| Compound | Symmetry | Method | Result |
|---|---|---|---|
| Mg2Rh2Zn | P4/mbm | r²SCAN | intraband plasma frequency 2.90 eV; rms electron group velocity at E_F 3.88 ×10⁵ m/s; λ × ρ_0 27.1 ×10⁻¹⁶ Ω m²; minimum plasma frequency 2.16 eV; ħω_p (max) 3.98 eV; best-axis ρλ 16.2 ×10⁻¹⁶ Ω m² |
| LiMn(PO4)2 | P-1 | HSE06 | calculated bandgap 2.20 eV |